Compound  Space group  System  Functional  Result
KY3F10  Fm-3m  interstitial H  r2SCAN with HSE06 band edges  (1+/1-) CTL above the VBM 5.84 eV; (1+/1-) CTL below the CBM 3.33 eV
Sr3Fe2TeO9  P-3m1  -  HSE06  calculated smallest direct gap 4.11 eV; calculated band gap with SOC 4.03 eV
AlGe8Sb  Pmn2_1  -  r2SCAN+rVV10  shear modulus 48 GPa; Young's modulus (Y) 117 GPa
FeSi4P4  P1  Fe vacancy (VFe)  r2SCAN with HSE06 band edges  number of unpaired spins in charge state 0 0.00; number of unpaired spins in charge state -1 1; number of unpaired spins in charge state -2 0.00
CaMn2O8  P-3m1  -  MACE-MPA-0+D3(BJ) (machine-learned potential)  lowest zone-centre optic mode frequency (negative when imaginary) 39.00 cm-1
Ba4Pt2CuZn  P-6m2  -  r2SCAN+rVV10  Pugh ratio (K/G) 3.27; longitudinal wave velocity 2.28 km/s; transverse speed of sound 1.06 km/s; Debye velocity 1.20 km/s; Debye temperature T_D 107 K; theoretical minimum κ_L 0.22 W/m·K
Y3Ag2Al  P-3m1  -  r2SCAN  calculated band-gap energy 0.00 eV
CsTlMn2Cl6  C2/c  -  r2SCAN+U+rVV10  maximum spin moment within an atomic sphere 4.30 μ_B; energy change from the most favourable altermagnetic order to the most favourable competing order -0.2 meV per magnetic atom
Sr2IrSn6  Amm2  -  r2SCAN  real permittivity ε′ at 633 nm -1.2; imaginary relative permittivity (2nk) at 633 nm 14
Ti6MoNi5  Immm  -  r2SCAN  formation energy -0.31 eV per atom
GeO  I4/m  -  r2SCAN+rVV10  lowest zone-centre optic mode frequency (negative when imaginary) 50.87 cm-1
SrHgSiSe4  Ama2  -  r2SCAN+rVV10  calculated band-gap energy 1.82 eV
hexagonal InGaO3  P63/mmc  N on O's site, site 2b at 0 0 0.25  r2SCAN with HSE06 band edges  luminescence band width at room temperature for capture of a hole by the defect with charge -1 0.66 eV
Sc2Cu2In  P4_2/mnm  -  r2SCAN  average Bader volume per Sc atom 11.6 Å3; average Bader volume per Cu atom 19.9 Å3; average Bader volume per In atom 26.1 Å3
C12H16Br2CuN4O2  P-1  -  r2SCAN+rVV10  electric field gradient V_zz at Cu -8.89 ×10²¹ V/m²; (V_xx − V_yy)/V_zz at the Cu site 0.03; Cu NQCC (absolute value) 47.3 MHz; position of the highest-frequency peak in the copper NQR spectrum 23.6 MHz; electric field gradient V_zz at O 16.3 ×10²¹ V/m²; (V_xx − V_yy)/V_zz at the O site 0.58
Pb2VO2(SeO3)2Cl  P2_1  -  vdW-DF2  calculated smallest direct gap 1.58 eV
KCo2Se2  I4/mmm  -  r2SCAN  centroid of the K-projected phonon DOS 106 cm-1; centroid of the Co-projected phonon DOS 161 cm-1; centroid of the Se-projected phonon DOS 149 cm-1
Ba2La2NiTe2O12  R-3  -  r2SCAN+U and HSE06  strongest infrared line wavenumber 368 cm-1; integrated intensity of the strongest infrared absorption band 4110 km/mol; total infrared intensity 13236 km/mol; maximum polar LO phonon wavenumber 729 cm-1
C8H6Cu2I2N2  P2_1/c  -  r2SCAN+rVV10  atomic volume 12.8 Å³/atom
Ru2NiCuAl2  P4mm  -  rVV10  density of states N(E) averaged over approximately E_F ± 0.4 eV 0.910 states/eV per atom
Pd2ZnAl2  P4/mbm  -  r2SCAN  average Bader volume per Pd atom 23.2 Å3; average Bader volume per Zn atom 14.7 Å3; average Bader volume per Al atom 7.1 Å3
defect chalcopyrite HgGa2Se4  -  -  r2SCAN+rVV10  C16 0.7 GPa
PbBiVO5  C2/m  -  r2SCAN  number of electrons in occupied 6s states per Pb atom 1.9; centroid of the occupied Pb 6s PDOS (E_VBM = 0) -5.26 eV; number of electrons in occupied 6p states per Pb atom 0.8; centroid of the occupied Pb 6p PDOS (E_VBM = 0) -3.18 eV; number of electrons in occupied 6s states per Bi atom 1.7; centroid of the occupied Bi 6s PDOS (E_VBM = 0) -8.30 eV
SrInI2Br  Cmcm  -  r2SCAN+rVV10  atomic volume 39.3 Å³/atom